Calculated properties

| formula | space group | system | functional | lowest optical phonon at the zone centre (negative if imaginary) [cm⁻¹] |
|---|---|---|---|---|
| Sr2AlSbO6 | I4/m | - | DFT-PBEsol | 23.45 |
| Au3 Pt1 | C2/m | - | optB88-vdW | 63.40 |
| Ga2AsSb | P3m1 | at 2 GPa | DFT-r2SCAN | 38.38 |
| antiperovskite Sr3PbO | Pm-3m | +2% biaxial strain in the (110) plane, other dimensions held | AM05 | 60.39 |